formula; space group; method; result
trigonal TlFeW2O8; P-3m1; r2SCAN+U; electron eff. mass (ab plane) 2.7 m_e
Ba0.5Sr0.5TiO3/NaNb0.75Sb0.25O3 interface, pseudomorphic on PbGeO3(001); -; a dielectric-dependent hybrid + SOC; "valence band offset ΔE_v (positive if lower in NaNb0.75Sb0.25O3) 0.723 eV; calculated energy gap of Ba0.5Sr0.5TiO3 3.304 eV; calculated energy gap of NaNb0.75Sb0.25O3 3.966 eV"